Calculated properties

CdCs₂GeS₄ (Fddd)
functional: r2SCAN+rVV10 shifted to the HSE06 gap
refractive index at 589 nm for light polarized along a: 2.15
n (E ∥ b, λ = 589 nm): 2.03
nc(589 nm): 2.02

Ba3TaAs3O (Pnma)
functional: r2SCAN+rVV10 shifted to the HSE06 gap
refractive index at 589 nm for light polarized along a: 2.94
n (E ∥ b, λ = 589 nm): 3.87
nc(589 nm): 3.75

W₂O₁₁P₂ (P2₁/m)
functional: r2SCAN shifted to the HSE06 gap
n (E ∥ b, λ = 589 nm): 1.92
RI at 589 nm (vibration direction 20° from a): 1.99
refractive index (589 nm, 23° from c): 2.01

Na2ZnPt2O6 (C2/m)
functional: r2SCAN shifted to the HSE06 gap
RI (λ = 589 nm, ⊥ ab plane): 2.02
n (E ∥ b, λ = 589 nm): 2.35
refractive index at 589 nm for light polarized along a: 2.36

AgB2O4 (I-42d)
functional: r2SCAN shifted to the HSE06 gap
refractive index for 589 nm light polarised normal to the c axis: 2.81
nc(589 nm): 2.20

La2OTe2 (Ibam)
functional: r2SCAN+rVV10 shifted to the HSE06 gap
refractive index at 589 nm for light polarized along a: 3.00
n (E ∥ b, λ = 589 nm): 3.24
nc(589 nm): 3.09

ZrTlLiBr₆ (P3̄1c)
functional: r2SCAN+rVV10 shifted to the HSE06 gap
refractive index for 589 nm light polarised normal to the c axis: 2.12
nc(589 nm): 2.17

GaYBa₂O₅ (P2₁/c)
functional: r2SCAN shifted to the HSE06 gap
n (E ∥ b, λ = 589 nm): 1.91
refractive index (589 nm, 21° from c): 1.92
RI at 589 nm (vibration direction 51° from a): 1.93

RbCsGeSe₂S (C2/m)
functional: r2SCAN+rVV10 shifted to the HSE06 gap
n (E ∥ b, λ = 589 nm): 2.09
RI at 589 nm (vibration direction 4° from a): 2.15
refractive index at 589 nm nearly normal to the ab plane: 2.24

W₂P₃O₁₂ (P2₁/c)
functional: r2SCAN+U shifted to the HSE06 gap
refractive index at 589 nm for light polarized along a: 1.92
n (E ∥ b, λ = 589 nm): 1.95
RI (λ = 589 nm, ⊥ ab plane): 2.00

Rb₃LuAs₂O₈ (P3̄m1)
functional: r2SCAN shifted to the HSE06 gap
refractive index for 589 nm light polarised normal to the c axis: 1.69
nc(589 nm): 1.70

C₈H₅F₃N₂ (P3₂)
functional: r2SCAN+rVV10 shifted to the HSE06 gap
refractive index for 589 nm light polarised normal to the c axis: 1.87
nc(589 nm): 1.63

BeFr₂H₄ (Pnma)
functional: r2SCAN shifted to the HSE06 gap
refractive index at 589 nm for light polarized along a: 1.79
n (E ∥ b, λ = 589 nm): 1.79
nc(589 nm): 1.80

SnMnAg₂Te₄ (Pmn2₁)
functional: r2SCAN+rVV10 shifted to the HSE06 gap
refractive index at 589 nm for light polarized along a: 3.18
n (E ∥ b, λ = 589 nm): 3.15
nc(589 nm): 3.40

GeF₂ (germanium difluoride) (C2/c)
functional: r2SCAN+rVV10 shifted to the HSE06 gap
n (E ∥ b, λ = 589 nm): 1.72
refractive index at 589 nm for light polarized along a: 1.73
RI (λ = 589 nm, ⊥ ab plane): 1.84

C₁₂H₉NO₄ (P1̄)
functional: r2SCAN+rVV10 shifted to the HSE06 gap
n(589 nm) at 23° from the b axis: 1.56
RI at 589 nm (vibration direction 42° from a): 1.94
refractive index (589 nm, 27° from c): 2.00

TaY₂NaO₆ (R3)
functional: r2SCAN shifted to the HSE06 gap
refractive index for 589 nm light polarised normal to the c axis: 1.94
nc(589 nm): 1.91

C₁₆H₁₆Cl₂N₂O₃ (P1̄)
functional: r2SCAN+rVV10 shifted to the HSE06 gap
n(589 nm) at 37° from the b axis: 1.53
RI at 589 nm (vibration direction 28° from a): 1.91
refractive index (589 nm, 14° from c): 2.30

C9H10N3O9Sm (P-1)
functional: r2SCAN+rVV10 shifted to the HSE06 gap
RI at 589 nm (vibration direction 47° from a): 1.54
refractive index (589 nm, 14° from c): 1.83
RI at 589 nm (vibration direction 55° from a): 1.94

Fe9Ti7O24 (P1)
functional: r2SCAN+U shifted to the HSE06 gap
n(589 nm) at 33° from the b axis: 2.45
RI at 589 nm (vibration direction 20° from a): 2.59
refractive index (589 nm, 43° from c): 2.62

Cs₅IF₄ (C2/m)
functional: r2SCAN+rVV10 shifted to the HSE06 gap
n (E ∥ b, λ = 589 nm): 1.62
RI at 589 nm (vibration direction 48° from a): 1.63
refractive index (589 nm, 21° from c): 1.65

GeHF₅ (Cc)
functional: r2SCAN+rVV10 shifted to the HSE06 gap
refractive index n at 589 nm for polarisation normal to (100): 1.36
n (E ∥ b, λ = 589 nm): 1.37
nc(589 nm): 1.39

Zr₆Rb₄CCl₁₈ (C2/m)
functional: r2SCAN+rVV10 shifted to the HSE06 gap
refractive index (589 nm, 29° from c): 1.81
RI at 589 nm (vibration direction 55° from a): 2.14
n (E ∥ b, λ = 589 nm): 2.15

Al₄YGd₃O₁₂ (Pm)
functional: r2SCAN shifted to the HSE06 gap
n (E ∥ b, λ = 589 nm): 1.91
nc(589 nm): 1.92
refractive index at 589 nm for light polarized along a: 1.93